| formula | symmetry | functional | result |
|---|---|---|---|
| Cs₂LiNp₃O₁₂ (cesium lithium neptunium oxide) | R3̄m, rhombohedral | DFT-r2SCAN | electron occupation of the 5p subshell per cesium atom 5.9; barycentre of the filled part of the Cs 5p band referenced to the valence band edge Ev -6.76 eV; electron occupation of the 6d subshell per neptunium atom 1.7; barycentre of the filled part of the Np 6d band referenced to the valence band edge Ev -3.55 eV; electron occupation of the 5f subshell per neptunium atom 3.5; barycentre of the filled part of the Np 5f band referenced to the valence band edge Ev -2.26 eV |
| PuBr₃Cl | Imma, orthorhombic | r2SCAN+rVV10 | convex hull distance ΔE_hull 46 meV per atom; cohesive energy (E_coh) 3.57 eV/atom; ρ 5.21 g/cm³; ΔEf with SOC -1.695 eV/atom |